At the r2SCAN level, triclinic Ag5Al4 in P-1, no. 2 shows a density of 7.28 g/cm3, an energy above the convex hull of competing phases of 21 meV per atom, an atomisation energy per atom of 3.22 eV atom⁻¹ and a total DOS at the Fermi energy of 0.19 per eV per atom. According to r2SCAN, orthorhombic Cd2ZnS3 in Imm2, no. 44 has a density of 4.60 g/cm3, an energy above the convex hull of competing phases of 12 meV per atom and an atomisation energy per atom of 2.92 eV atom⁻¹. According to r2SCAN, hexagonal UPd2Al3 in P6/mmm, no. 191 has a density of 8.33 g/cm3. According to r2SCAN, rhombohedral ErUC2 in R-3m, no. 166 has a density of 11.32 g/cm3, an energy above the convex hull of competing phases of -24 meV per atom and a total DOS at the Fermi energy of 0.36 per eV per atom. According to r2SCAN+rVV10, monoclinic SnSe5 in C2/m, no. 12 has a density of 5.61 g/cm3, an energy above the convex hull of competing phases of 102 meV per atom and an atomisation energy per atom of 2.95 eV atom⁻¹. According to r2SCAN, Ni3Ag5Au4In4 in P-43m has a density of 12.06 g/cm3, an average nearest-neighbour interatomic distance of 2.762 Å, a cell length a of 6.466 Å, a mean Ni–neighbor distance (8 nearest neighbors) of 2.777 Å and a mean Ag–neighbor distance (8 nearest neighbors) of 2.814 Å. At the r2SCAN level, hcp Sc in P63/mmc shows a density of 2.99 g/cm3, an energy above the convex hull of competing phases of 0 meV per atom, an atomisation energy per atom of 4.02 eV atom⁻¹ and a total DOS at the Fermi energy of 0.84 per eV per atom. As measured, Sc (P63/mmc) has a density of 3.02 g/cm³ (293 K) and a cohesive energy of 377.8 kJ/mol. At the r2SCAN+rVV10 level, monoclinic PtSi2P4 in C2/m, no. 12 (NM calculation) shows a density of 4.68 g/cm3 and an atomisation energy per atom of 4.67 eV atom⁻¹.